Computed values

According to DFT-r2SCAN, CsNH2SO3 (Pnma) has a per-atom electron population of the occupied Cs(5p) states of 6.0, a VBM-referenced center of mass of the occupied Cs 5p partial DOS of -5.83 eV, a per-atom electron population of the occupied N(2p) states of 4.3, a VBM-referenced center of mass of the occupied N 2p partial DOS of -4.08 eV, a per-atom electron population of the occupied H(1s) states of 0.5 and a VBM-referenced center of mass of the occupied H 1s partial DOS of -6.85 eV.

At the DFT-r2SCAN level, GeMg2SnSr (No. 107) shows a ΔHf of -0.51 eV atom⁻¹.